DFT results

When CaFePH in P4/nmm, tetragonal is calculated with r2SCAN meta-GGA, the volume of the conventional unit cell is 117.6 Å³, the number of formula units Z is 2 and the volume per atom is 14.70 Å³.
When V4Ir6AlIn in I4/mmm is calculated with HSE06 hybrid DFT, the unit cell volume is 336.0 Å³ and the number of atoms in the cell is 24.
When Cs₂BiVO₄ in C2, monoclinic is calculated with PET-OMat-S+D3(BJ) (machine-learned potential), the volume of the unit cell (16 atoms) is 383.1 Å³ and the volume per atom is 23.94 Å³.
When SbAs₂P in Pm, monoclinic is calculated with DFT (PBEsol), the unit cell volume (4 atoms) is 90.14 Å³.
When SrY₂Te₄ in P2/m, monoclinic is calculated with SevenNet-0 (machine-learned potential), the unit-cell volume is 262.5 Å³, the number of atoms in the cell is 7 and the volume per atom is 37.51 Å³.
When LiAl3SiB2O10 in Pc is calculated with r2SCAN meta-GGA, the unit cell volume is 267.9 Å³ and the number of formula units Z is 2.
We ran HISS+SOC on AuInPd₂ in P4mm, tetragonal and found that its conventional cell volume (4 atoms) is 67.49 Å³.
When Au₈Zn₂Tl in C2/m, monoclinic is calculated with HSE06 hybrid DFT, the conventional cell volume (22 atoms) is 400.1 Å³.
We ran HSE06 hybrid DFT on Lu₆NbO₁₂ in R3̄, rhombohedral and found that its volume of the unit cell (hexagonal axes, Z = 3) is 732.2 Å³.
We ran r2SCAN meta-GGA on Hf₇Zr₂Se in P6̄m2, hexagonal and found that its unit cell volume (Z = 1) is 222.1 Å³ and its volume per atom is 22.21 Å³.
We ran r2SCAN meta-GGA on U₂Cr in P6/mmm, hexagonal and found that its cell volume (Z = 1) is 50.73 Å³ and its volume per atom is 16.91 Å³.
We ran MS0 on BeHgZnSe₃ in Imm2, orthorhombic and found that its cell volume is 271.5 Å³ and its number of formula units Z is 2.
We ran r2SCAN meta-GGA on Ba9Te2SeC9 in P-62m and found that its unit-cell volume (21 atoms) is 591.0 Å³.
When Ca₂Ir₂Zn in C2/c, monoclinic is calculated with r2SCAN meta-GGA, the unit cell volume is 411.8 Å³ and the number of formula units Z is 4.
We ran r2SCAN meta-GGA on KLaTiO4 in P4/nmm and found that its unit-cell volume is 198.7 Å³, its number of atoms in the cell is 14 and its volume per atom is 14.19 Å³.
We ran r2SCAN+rVV10 on Ag₂HgGeTe₂S₂ in C2, monoclinic and found that its unit cell volume (Z = 2) is 429.8 Å³.
When MgS in F4̄3m, cubic is calculated with DFT-LDA, the volume of the conventional unit cell (Z = 4) is 179.3 Å³ and the volume per atom is 22.41 Å³.
When Sr₂Rh in I4/mcm, tetragonal is calculated with r2SCAN meta-GGA, the cell volume (12 atoms) is 371.5 Å³.
We ran SevenNet-l3i5+D3(BJ) (machine-learned potential) on BSeCl in Amm2, orthorhombic and found that its unit cell volume is 152.9 Å³ and its number of atoms in the cell is 6.
We ran r2SCAN+rVV10 on Fr₂MnTe₂ in Ibam, orthorhombic and found that its cell volume V is 887.8 Å³ and its number of atoms in the cell is 20.
When Sr₂Ca₂Zn₂P₂BiSb in Cm, monoclinic is calculated with DFT (PBEsol), the unit cell volume is 518.3 Å³ and the number of atoms in the cell is 20.
When Ge₃Si₁₁ in I4̄m2, tetragonal is calculated with PET-OMat-S (machine-learned potential), the unit cell volume (Z = 2) is 588.7 Å³.
We ran r2SCAN+rVV10 on C13H13ClFNO6 in P21 and found that its unit-cell volume is 686.7 Å³ and its number of formula units Z is 2.
We ran DFT (PBEsol) on Fr₆H₂BrCl₃ in Cm, monoclinic and found that its cell volume V is 982.6 Å³ and its number of formula units Z is 2.